First-principles data

| crystal | space group | functional | result |
|---|---|---|---|
| La2PdPtSi4 | Amm2, no. 38 | DFT-r2SCAN | resistivity times mean free path along worst axis 28.9 ×10⁻¹⁶ Ω m² |
| RaNb2O3(001) slab | I4/mmm, no. 139 | DFT-r2SCAN | work function 1.09 eV |
| KNpCl5 | C2/c | r²SCAN+rVV10 | energy above hull 45 meV/atom; cohesive energy 3.99 eV/atom; density 3.47 g/cm³; formation energy with spin-orbit coupling -2.215 eV/atom |
| Sn2GeAs4 | P-421m | r²SCAN+rVV10 | magnetic moment 0.00 μB per atom |